Computed values

BaCaO2 (Pnma, No. 62) by DFT (r2SCAN) → square root of the a-axis mean-square displacement of O at 298 K 0.093 Å, rms displacement of O along the b axis at 298 K 0.106 Å, rms vibrational amplitude of oxygen in the c direction at 298 K 0.095 Å